DFT results

With HSE06 hybrid DFT, we obtain for a palladium substitutional on aluminum in glassy Al2O3 (remark: this method failed its lab check; a learned potential made the glass) a standard deviation over sites of the transition level above valence band (+1/0) of 0.34 eV, a standard deviation over sites of the transition level above valence band (0/-1) of 0.49 eV, a standard deviation over sites of the transition level above valence band (-1/-2) of 0.67 eV, a standard deviation over sites of the transition level above valence band (-2/-3) of 0.59 eV and a standard deviation over sites of the transition level above valence band (-1/-3) of 0.47 eV. With HSE06 hybrid DFT, we obtain for a native oxygen interstitial in glassy Al2HfO5 (remark: this method failed its lab check; a learned potential made the glass) a standard deviation over sites of the transition level above valence band (0/-1) of 0.28 eV, a standard deviation over sites of the transition level above valence band (-1/-2) of 0.51 eV and a standard deviation over sites of the transition level above valence band (0/-2) of 0.26 eV.